Simulation summary

Task: estimate the r2SCAN+rVV10 result for Ba2ThPuS6 (P21/c).
Answer: electron effective mass at 14° from the normal to the ab plane 6.1 m_e, conduction-band effective mass along b 12 m_e and electron mass 14° off the a-axis 15 m_e

Task: estimate the r2SCAN+rVV10 result for La2(C4O4)(SO4)2·4H2O (P21/c).
Answer: electron effective mass at 23° from the normal to the bc plane 9.2 m_e and conduction-band effective mass along b 10 m_e

Task: estimate the DFT-r2SCAN result for Cs3F6Y (I4/mmm).
Answer: me* (∥ ab) 0.48 m_e and electron effective mass me* along the c direction 0.65 m_e

Task: estimate the r2SCAN+rVV10 result for C10H11BrN3O3Re (P-1).
Answer: electron effective mass at 20° from the normal to the bc plane 2.7 m_e and conduction-band effective mass at 4° to the b direction 6.2 m_e

Q: What does DFT-r2SCAN give for Ag3ClCrO4 (P4/nmm)?
A: The me* (∥ ab) is 2.3 m_e and the electron effective mass me* along the c direction is 2.2 m_e.

Task: estimate the r2SCAN+rVV10 result for Al2Br8Eu (P2/c).
Answer: electron effective mass in a direction tilted 2 degrees from the c axis 0.31 m_e, conduction-band effective mass along b 0.46 m_e and electron effective mass at 2° from the normal to the bc plane 0.99 m_e

Task: estimate the DFT-r2SCAN result for CuEuFTe (P4/nmm).
Answer: me* (∥ ab) 0.32 m_e and electron effective mass me* along the c direction 1.4 m_e

Q: What does DFT-r2SCAN give for BaPt2S3 (P41212)?
A: The me* (∥ ab) is 1.7 m_e and the electron effective mass me* along the c direction is 1.0 m_e.

Task: estimate the r2SCAN+U result for RaNi3V2O8(OH)2 (R-3m).
Answer: me* (∥ ab) 10 m_e and electron effective mass me* along the c direction 15 m_e

Q: What does r2SCAN+rVV10 give for TlCaScCl6 (P-31c)?
A: The me* (∥ ab) is 4.3 m_e and the electron effective mass me* along the c direction is 2.9 m_e.

Q: What does DFT-r2SCAN give for CuRhS2 (R3m)?
A: The me* (∥ ab) is 0.50 m_e and the electron effective mass me* along the c direction is 0.43 m_e.

Task: estimate the r2SCAN+rVV10 result for C6H18Cl2O6P2Pd (Cc).
Answer: conduction-band effective mass at 12° from [101] 7.5 m_e, conduction-band effective mass along b 18 m_e and conduction-band effective mass at 25° from [10−1] 25 m_e

Q: What does DFT-r2SCAN give for CuO8TmW2 (P2/c)?
A: The conduction-band effective mass along b is 2.3 m_e, the conduction-band effective mass at 2° from [10−1] is 2.7 m_e and the electron effective mass at 21° from the normal to the bc plane is 7.6 m_e.

Task: estimate the r2SCAN+U result for BaF2MnO4P (P21/c).
Answer: electron effective mass in a direction tilted 19 degrees from the c axis 9.9 m_e

Q: What does r2SCAN+rVV10 give for InSbSe (Cm)?
A: The electron effective mass at 20° from the normal to the bc plane is 0.23 m_e, the conduction-band effective mass along b is 0.27 m_e and the electron effective mass in a direction tilted 20 degrees from the c axis is 0.35 m_e.

Task: estimate the r2SCAN+rVV10 result for Br8Pb3Sn (R-3m).
Answer: me* (∥ ab) 0.35 m_e and electron effective mass me* along the c direction 3.3 m_e

Task: estimate the DFT-r2SCAN result for BiO6Ra2Ta (C2/m).
Answer: electron effective mass at 14° from the normal to the bc plane 0.67 m_e, electron effective mass in a direction tilted 14 degrees from the c axis 0.82 m_e and conduction-band effective mass along b 0.85 m_e

Q: What does r2SCAN+U give for CrSnF4 (C2/c)?
A: The electron effective mass at 10° from the normal to the bc plane is 0.82 m_e, the electron effective mass in a direction tilted 10 degrees from the c axis is 0.90 m_e and the conduction-band effective mass along b is 0.97 m_e.

Q: What does DFT-r2SCAN give for Li4O8Sn3 (R-3m)?
A: The me* (∥ ab) is 0.35 m_e and the electron effective mass me* along the c direction is 0.51 m_e.

Q: What does r2SCAN+rVV10 give for Ce2I2NiSi (P3m1)?
A: The me* (∥ ab) is 4.0 m_e and the electron effective mass me* along the c direction is 47 m_e.

Q: What does DFT-r2SCAN give for Ca2MoO6Sn (P21/c)?
A: The electron effective mass at 18° from the normal to the bc plane is 2.3 m_e, the conduction-band effective mass along b is 5.4 m_e and the electron effective mass in a direction tilted 18 degrees from the c axis is 20 m_e.

Task: estimate the DFT-r2SCAN result for NbO4Si (I41/amd).
Answer: me* (∥ ab) 4.4 m_e and electron effective mass me* along the c direction 1.8 m_e

Q: What does r2SCAN+rVV10 give for C12H16OSi (P21)?
A: The conduction-band effective mass along b is 3.6 m_e, the electron effective mass at 2° from the normal to the bc plane is 11 m_e and the electron effective mass in a direction tilted 2 degrees from the c axis is 24 m_e.

Task: estimate the DFT-r2SCAN result for LuAlO3 (P63/mmc).
Answer: me* (∥ ab) 0.36 m_e and electron effective mass me* along the c direction 0.48 m_e